Simulation summary

Y2Pt3AuAl4 (P-4m2) by DFT-r2SCAN => field gradient Vzz (Y) 4.66 ×10²¹ V/m², field gradient's asymmetry (Y) 0.15
weberite strontium pyroantimonate, 600 K by DFT-r2SCAN => lattice thermal conductivity 2.2 W/(m K), isotopically pure lattice thermal conductivity 2.2 W/(m K), lattice thermal conductivity in 100 nm grains 1.9 W/(m K), lattice thermal diffusivity 0.77 mm²/s, isochoric heat capacity 2.82 MJ/(m³ K), heat capacity weighted anharmonic linewidth percent of frequency 5.2
trigonal lanthanum cobalt scandium oxide (La3Co2ScO9) (P-3m1) by r²SCAN+U => mean Bader basin volume (La) 17.5 Å³, mean Bader basin volume (Co) 6.7 Å³, mean Bader basin volume (Sc) 7.4 Å³, mean Bader basin volume (O) 11.1 Å³
BiSb7 (Pm) by r²SCAN+rVV10 => elastic constant (C46) 6.0 GPa